First-principles data

Compound & Space group & Method & Pressure derivative of the highest mode frequency [cm-1/GPa] & Grüneisen parameter γi of the highest-wavenumber mode & Minimum Grüneisen coefficient of vibrational modes with wavenumbers of at least 50 cm-1 & Modulus of volume elasticity [GPa] \\
\hline
NbVF6 & P-1 & r2SCAN+U & -8.5 & -0.15 & -1.2 & 10 \\